cation-ordered wurtzite WZn<sub>3</sub>N<sub>4</sub>; an optimally tuned hybrid (PBE-based); tuned fraction of short-range exact exchange 17.1 %; quadratic spread of the Wannier function used to tune the functional 1.71 Å²
monoclinic strontium orthosilicate; an optimally tuned hybrid (PBE-based); tuned fraction of short-range exact exchange 32.7 %; quadratic spread of the Wannier function used to tune the functional 1.03 Å²
RbPbCl<sub>3</sub> (rubidium lead trichloride) (I4mm); an optimally tuned hybrid (PBE-based); tuned fraction of short-range exact exchange 43.6 %; quadratic spread of the Wannier function used to tune the functional 1.41 Å²